mBEEF predicts that Cs2PdTe2 [Immm, #71] has an effective mass of electrons of 0.67 m0.